{"compound": "PdPtCu₆", "space_group": "No. 123", "method": "r2SCAN meta-GGA", "elastic tensor component C11 [GPa]": 222, "elastic tensor component C12 [GPa]": 159, "elastic tensor component C13 [GPa]": 158, "elastic tensor component C33 [GPa]": 221, "elastic tensor component C44 [GPa]": 84.9, "elastic tensor component C66 [GPa]": 86.5}
{"compound": "SrCa₂PuSe₄", "space_group": "No. 10", "method": "r²SCAN+rVV10", "Pu local moment [Bohr magnetons]": 5.29}
{"compound": "Pt₂CuZn₅", "space_group": "No. 139", "method": "r2SCAN meta-GGA", "mean net atomic charge of Pt from Bader analysis [e]": -0.86, "mean net atomic charge of Cu from Bader analysis [e]": -0.07, "mean net atomic charge of Zn from Bader analysis [e]": 0.36}
{"compound": "Ti₅Pt₆Cu", "space_group": "No. 71", "method": "r2SCAN meta-GGA", "Ti 3d orbital occupancy per atom": 2.9, "normalized first moment of the occupied Ti 3d projected density of states about EF [eV]": -2.40, "Pt 5d orbital occupancy per atom": 8.9, "normalized first moment of the occupied Pt 5d projected density of states about EF [eV]": -4.25, "Cu 3d orbital occupancy per atom": 9.7, "normalized first moment of the occupied Cu 3d projected density of states about EF [eV]": -2.97}
{"compound": "Na₃LiPb₂O₆", "space_group": "No. 12", "method": "r2SCAN meta-GGA", "E(VB) − E(VB−1) [eV]": 0.00}
{"compound": "RbBiMn2Cl8", "space_group": "P-1", "method": "r²SCAN+U+rVV10", "magnetization M [μB/atom]": 0.0}
{"compound": "Au₂Al", "space_group": "No. 36", "method": "r2SCAN meta-GGA", "resistivity–mean free path product along the worst axis [×10⁻¹⁶ Ω m²]": 30.8}
{"compound": "Ba₂SrTc₂N₆", "space_group": "No. 12", "method": "r²SCAN shifted to the HSE06 gap", "refractive index extrapolated to infinite wavelength": 2.37, "high-frequency dielectric constant ε∞": 5.62, "index of refraction n for 589 nm light": 2.52, "Δn(λ → ∞)": 0.351, "birefringence at 589 nm": 0.402, "νd": 11}
{"compound": "CaNi₂Ir₃", "space_group": "No. 191", "method": "r2SCAN meta-GGA", "reflectivity for light of wavelength 450 nm [%]": 69, "reflectivity for light of wavelength 550 nm [%]": 66, "reflectivity for light of wavelength 633 nm [%]": 65, "reflectivity for light of wavelength 650 nm [%]": 66}
{"compound": "PdPt3Si2", "space_group": "Pmc21", "method": "HSE06 hybrid DFT", "computed fundamental gap including spin–orbit effects [eV]": 0.00}
{"compound": "Ag2Zn5", "space_group": "R-3m", "method": "r2SCAN meta-GGA", "ΔEf [eV per atom]": 0.0}
{"compound": "YbNiAl₂", "space_group": "No. 63", "method": "r2SCAN meta-GGA", "ΔEf [eV per atom]": -0.6}
{"compound": "cubic CdS", "space_group": "No. 216", "method": "HSE06+D3", "magnetization M [μB/atom]": 0.0}
{"compound": "BaLa₂O₄", "space_group": "No. 227", "system": "Ca_La", "method": "the study of a defect (r²SCAN, against HSE06's band edges, with one trapped carrier's self-interaction removed)", "E_f(defect) at EF = (EV + EC)/2 for the most favorable chemical potentials [eV]": 0.07}
{"compound": "C6H17GeN3S3", "space_group": "P-1", "method": "r²SCAN+rVV10", "electron effective mass at 18° from the b axis [m_e]": 2.7, "electron mass in a direction 24° away from the perpendicular to the b–c plane [m_e]": 4.5, "me* at 20° from [101] [m_e]": 8.8}
{"compound": "hexagonal Ti₃Al (0001)/hexagonal Li₃P (0001)", "method": "r²SCAN+rVV10", "remark": "this method failed a lab check: work of separation", "work of interfacial separation [J m⁻²]": 1.27}
{"compound": "TaRu₃Al₂", "space_group": "No. 123", "system": "on the lattice of TaRu3In2", "method": "HISS", "computed band-gap energy [eV]": 0.0}
{"compound": "MnCo", "space_group": "No. 166", "method": "DFT (PBEsol)", "remark": "not the ground state; doubtful", "cell volume per atom [Å^3/atom]": 10}
{"compound": "tetragonal K₂PdCl₄ (001) on orthorhombic ZrO₂ (100)", "method": "r²SCAN+rVV10 with HSE06 band edges", "band offset VBM(K₂PdCl₄) − VBM(ZrO₂) [eV]": 2.59, "band offset CBM(K₂PdCl₄) − CBM(ZrO₂) [eV]": 0.14}
{"compound": "BaPdP", "space_group": "No. 194", "system": "(112̄0) facet, 10.4 Å film", "method": "HSE06 hybrid DFT", "remark": "doubtful", "density of electronic states g(E) within roughly 0.2 eV on either side of the Fermi level [states/eV per atom]": 0.557}
{"compound": "Cs₂Ba₂USe₆", "space_group": "No. 12", "method": "r²SCAN+rVV10", "cell volume per atom [Å^3/atom]": 40}
{"compound": "Ni₃Pd", "space_group": "No. 25", "method": "r2SCAN meta-GGA", "Pd local moment [Bohr magnetons]": 0.30}
{"compound": "ZrIrCoZn", "space_group": "No. 216", "system": "Pt_Ir, 1 in 8", "method": "r²SCAN+rVV10", "spin polarization ratio near the Fermi energy [%]": -4.81, "max. atomic spin moment ms [Bohr magnetons]": 1.071}
{"compound": "ZrCu₄In", "space_group": "No. 216", "method": "r2SCAN meta-GGA", "main component Vzz of the EFG tensor at Zr [×10²¹ V/m²]": 0.00, "main component Vzz of the EFG tensor at Cu [×10²¹ V/m²]": -5.32, "η of the EFG at Cu": 0.00, "magnitude of the Cu quadrupole coupling constant [MHz]": 28.3, "highest Cu NQR frequency [MHz]": 14.1, "main component Vzz of the EFG tensor at In [×10²¹ V/m²]": 0.00}